DFT results

Within r2SCAN meta-GGA, Hf3Si21N32 (P-6) is found to have a unit-cell volume of 603.7 Å³ and a number of formula units Z of 1.
Na2LiTlTe3 (P4/mmm) was studied in GGA-PBEsol, where its unit-cell volume equals 230.6 Å³, its number of atoms in the cell equals 7 and its volume per atom equals 32.95 Å³.
BaMgBi2 (I4/mmm) was studied in r2SCAN+rVV10, where its unit-cell volume (16 atoms) equals 543.4 Å³.
Within PET-OMat-S+D3(BJ) (machine-learned potential), ordered Cd0.125Zn0.875S0.625Se0.375 (P3m1) is found to have a unit-cell volume of 340.6 Å³, a number of atoms in the cell of 16 and a volume per atom of 21.29 Å³.
Within GGA-PBEsol, GaAl2As2Sb (I-4m2) is found to have a unit-cell volume of 298.8 Å³ and a number of formula units Z of 2.
MgAu2F8 (I422) was studied in GGA-PBEsol, where its unit-cell volume (22 atoms) equals 292.9 Å³.
BaPbSnO4 (Cmc21) was studied in HSE06 hybrid DFT, where its unit-cell volume (Z = 4) equals 454.0 Å³.
ordered Ba0.125Sr0.875TiO3 (Pm-3m) was studied in r2SCANh, where its unit-cell volume (40 atoms) equals 477.2 Å³.
Sr2Ag2SeTeF2 (Cmm2) was studied in HSE06 hybrid DFT, where its unit-cell volume equals 1040 Å³, its number of atoms in the cell equals 48 and its volume per atom equals 21.66 Å³.
Within DFT-LDA, AlGa2NAs2 (Imm2) is found to have a unit-cell volume (Z = 2) of 212.6 Å³.
Within r2SCAN meta-GGA, Ti4V2Ge5 (Ibam) is found to have a unit-cell volume (44 atoms) of 663.1 Å³.
Within PET-MAD-S 1.6+D3(BJ) (machine-learned potential), C6H8Cl4Hg2N2 (P-1) is found to have a unit-cell volume (22 atoms) of 303.6 Å³.
Within GGA-PBEsol, K2OsO2Br3Cl (Fmm2) is found to have a unit-cell volume (Z = 4) of 931.5 Å³ and a volume per atom of 25.87 Å³.
PbGeSi16C2 (Cm) was studied in SevenNet-0 (machine-learned potential) (remark: doubtful: the cells may differ in a second way, such as a distortion that only some of them made, so their differences needn't come from the stated change), where its unit-cell volume equals 781.9 Å³ and its number of formula units Z equals 2.
Cs2Cd3Zr2S8 (P-1) was studied in MACE-MPA-0+D3(BJ) (machine-learned potential), where its unit-cell volume (Z = 1) equals 439.2 Å³.
Sr2Ag2In (C2/c) was studied in r2SCAN meta-GGA, where its unit-cell volume equals 566.3 Å³ and its number of formula units Z equals 4.